Q: What does r²SCAN+rVV10 give for SnSb2O7 in Cmmm?
A: The ρ is 5.73 g cm⁻³, the energy above the convex hull of competing phases is 202 meV per atom and the crystal binding energy relative to isolated atoms is 4.33 eV/atom.

Q: What does r²SCAN+rVV10 with HSE06 band edges give for Fm-3m Li2O(111) on R-3m Al4C3(0001)?
A: The VBO (Li2O − Al4C3) is -3.82 eV and the CBO (Li2O − Al4C3) is 0.704 eV.

Task: estimate the r²SCAN with spin–orbit coupling result for SrAuScSe3 (strontium gold scandium selenide) in P21/m (remark: The undoped crystal's own electrons and holes change the coefficient by 10 μV/K or more up to 10¹⁹ per cm³ at 300 K, up to 10²⁰ at 600 K and up to 10²⁰ at 900 K, and the second set's often at heavier doping and lower temperature too. Those values, of which some even have their sign reversed, hang on the gap, and on giving electrons and holes the same relaxation time. r2SCAN usually makes a gap too narrow. HSE06 gives these bands a gap of 0.50 eV).
Answer: σ_3/τ (undoped, 300 K) 0.083 ×10¹⁸ per Ω m s, σ_3/τ (undoped, 600 K) 0.20 ×10¹⁸ per Ω m s and σ_3/τ (undoped, 900 K) 0.33 ×10¹⁸ per Ω m s

Task: estimate the r2SCAN meta-GGA result for intermetallic MnNiIr6 in P4/mmm.
Answer: magnitude of the Ni quadrupole coupling constant 1.28 MHz and highest nuclear quadrupole resonance frequency of nickel 0.641 MHz